Calculated properties

r2SCAN+rVV10 run on Ca-Ag-Sn compound CaAg₆Sn₂ (space group R3̄m) finished: E_form = 0.01 eV/atom
DFT (PBEsol) run on Pt8Cu (space group I4/mmm) finished: E_form = -0.05 eV/atom
DFT (PBEsol) run on MgYScPd2 (space group I-4m2) finished: E_form = -0.61 eV/atom
r2SCAN+rVV10 run on CsBiSeS (space group R3m) finished: E_form = -0.93 eV/atom
r2SCAN meta-GGA run on Ir-Ga compound Ir₂Ga (space group P4/mmm) finished: E_form = -0.20 eV/atom
DFT (PBEsol) run on Ba-Ni-Ga compound BaNi₂Ga₂ (space group I4/mmm) finished: E_form = -0.26 eV/atom
r2SCAN meta-GGA run on Be4UN4 (space group P4/nbm) finished: E_form = -1.20 eV/atom
r2SCAN meta-GGA run on La2Pd3CuZn4 (space group P-4m2) finished: E_form = -0.56 eV/atom
r2SCAN+rVV10 run on C₁₆H₁₈O₃ (space group P2₁) finished: E_form = -0.19 eV/atom
WC run on CdCu₂SiS₂TeSe (space group P1) (remark: doubtful: it includes the strain energy of another functional's geometry) finished: E_form = -0.37 eV/atom
r2SCAN+rVV10 run on C13H14ClN3O3 (space group P-1) finished: E_form = -0.26 eV/atom
optB88-vdW run on tetragonal spinel zinc manganite finished: E_form = -1.85 eV/atom [experiment: formation enthalpy -1337 kJ/mol (hetaerolite, 298.15 K)]
PET-OMAD-S (machine-learned potential) run on Mg-Y-Al compound MgYAl (space group P6̄2m) finished: E_form = -0.32 eV/atom
r2SCAN+U+rVV10 run on potassium vanadium chloride (K₃V₂Cl₉) (space group P6₃/mmc) finished: E_form = -1.85 eV/atom
r2SCAN meta-GGA run on ordered Zn₀.₅Hg₀.₅Se₀.₅Te₀.₅ (space group P3m1) finished: E_form = -0.42 eV/atom
r2SCAN+rVV10 run on vanadium pentoxide (V₂O₅) (space group P2₁/c) finished: E_form = -2.47 eV/atom [experiment: V2O5 (Pmmn): formation enthalpy -370.6 kcal/mol (298.15 K)]